MgIn contact on Ge(111)
functional: DFT-r2SCAN
interface energy E_int: 0.47 J/m^2

ScNi contact on AlAs(001)
functional: DFT-r2SCAN
interface energy E_int: -0.08 J/m^2

Ho on InAlP2(001)
functional: DFT-r2SCAN
interface energy E_int: -2.97 J/m^2

ScPt on ZnO(000-1)
functional: DFT-r2SCAN
interface energy E_int: -3.84 J/m^2

AuPb2 on AlGaSb2(001)
functional: DFT-r2SCAN
interface energy E_int: 0.33 J/m^2

ScNi2 on AlN(10-10)
functional: DFT-r2SCAN
interface energy E_int: 1.83 J/m^2

Eu contact on 6H-SiC(0001)
functional: DFT-r2SCAN
interface energy E_int: 0.82 J/m^2

ReSi contact on Si(111), with Ge segregated at the interface
functional: DFT-r2SCAN
interface energy E_int: 0.85 J/m^2

WP₂ contact on AlN(101̄0)
functional: DFT-r2SCAN
interface energy E_int: 1.89 J/m^2

CoSi contact on diamond(110)
functional: DFT-r2SCAN
interface energy E_int: 4.51 J/m^2

BaGe₆ contact on 3C-SiC(100)
functional: DFT-r2SCAN
interface energy E_int: 1.14 J/m^2

Ho contact on InGaP₂(110)
functional: DFT-r2SCAN
interface energy E_int: -4.12 J/m^2

Rh₂Ge contact on Ge(110)
functional: DFT-r2SCAN
interface energy E_int: 0.304 J/m^2

Zr on BP(110)
functional: DFT-r2SCAN
interface energy E_int: -1.54 J/m^2

Nb₃Ir contact on SiGe(110)
functional: DFT-r2SCAN
interface energy E_int: 0.68 J/m^2

YIn on AlGaAs2(001)
functional: DFT-r2SCAN
interface energy E_int: -0.79 J/m^2

Ni3B on O-terminated diamond(111)
functional: DFT-r2SCAN
interface energy E_int: -2.88 J/m^2

TaSi₂ contact on GaAs(110)
functional: DFT-r2SCAN
interface energy E_int: 1.51 J/m^2

NiSi₂ contact on Si(111), with S segregated at the interface
functional: DFT-r2SCAN
interface energy E_int: 0.44 J/m^2

Sc3Si5 on Si(110), with segregated Sb
functional: DFT-r2SCAN
interface energy E_int: 0.74 J/m^2

TiS contact on 3C-SiC(100)
functional: DFT-r2SCAN
interface energy E_int: 2.29 J/m^2

ZrN on Ge(001)
functional: DFT-r2SCAN
interface energy E_int: 1.70 J/m^2

AuGa₂ contact on ZnTe(110)
functional: DFT-r2SCAN
interface energy E_int: 0.72 J/m^2

Zr₃In contact on GaN(0001̄)
functional: DFT-r2SCAN
interface energy E_int: -0.07 J/m^2

CaSi contact on AlP(001)
functional: DFT-r2SCAN
interface energy E_int: 0.07 J/m^2

Hf₂Si contact on β-Ga₂O₃(001)
functional: DFT-r2SCAN
interface energy E_int: -1.91 J/m^2

Sc₃Si₅ contact on In₂AsP(001)
functional: DFT-r2SCAN
interface energy E_int: 0.0428 J/m^2

Ca on SiGe(110)
functional: DFT-r2SCAN
interface energy E_int: -1.42 J/m^2

YSi contact on Si(110)
functional: DFT-r2SCAN
interface energy E_int: 0.908 J/m^2

Ti₃Pt contact on InGaAs₂(001)
functional: DFT-r2SCAN
interface energy E_int: -0.06 J/m^2

TiAl contact on GaSb(100)
functional: DFT-r2SCAN
interface energy E_int: 0.70 J/m^2

CaSi contact on β-Ga₂O₃(001)
functional: DFT-r2SCAN
interface energy E_int: -3.12 J/m^2